Computed values

With r2SCAN, we obtain for tetragonal Ga$_2$CdNb (P4/mmm, #123) a unit cell volume (Z = 1) of 68.03 Å³ and a volume per atom of 17.01 Å³.
With PBEsol, we obtain for monoclinic IrRuO$_4$ (P2$_1$/c, #14) a conventional cell volume of 113.9 Å³ and a number of formula units Z of 2.
Calculations on monoclinic TaHf$_3$S$_2$Te$_6$ (P2/m, #10) with HSE06+D3(BJ) yield a unit cell volume of 305.6 Å³, a number of atoms in the cell of 12 and a volume per atom of 25.47 Å³.
With r2SCAN, we obtain for Rb3Ag2MgF9 (P-3m1) a unit cell volume (Z = 1) of 231.2 Å³.
Calculations on cubic BaZrO3 (Pm-3m) with PET-OMat (a learned potential that was trained on PBE), at its own relaxed structure and not DFT's yield a unit cell volume of 75.95 Å³ and a number of formula units Z of 1.
Calculations on rhombohedral AlScN$_2$ (R3m, #160) with r2SCAN yield a cell volume V (hexagonal axes) of 149.5 Å³ and a number of formula units Z of 3.
Calculations on orthorhombic GaSc$_3$O (Cmcm, #63) with r2SCAN yield a conventional cell volume of 333.1 Å³, a number of formula units Z of 4 and a volume per atom of 16.65 Å³.
With PBE, we obtain for trigonal ordered Cd$_{0.5}$Zn$_{0.5}$Te (P3m1, #156) a unit cell volume of 131.6 Å³ and a number of atoms in the cell of 4.
With r²SCAN+U+rVV10, we obtain for monoclinic FeGe$_2$F$_6$ (C2/c, #15) a unit cell volume (Z = 4) of 514.1 Å³ and a volume per atom of 14.28 Å³.
With rev-vdW-DF2, we obtain for tetragonal aluminum thiophosphate (P$\bar{4}$2c, #112) a conventional cell volume (Z = 2) of 289.4 Å³.
Calculations on K3SbO4 (P-43n) with r2SCAN yield a volume of the unit cell (Z = 2) of 328.8 Å³.
Calculations on Na2HoSi2 (I4/mmm) with r2SCAN yield a conventional cell volume of 220.7 Å³ and a number of formula units Z of 2.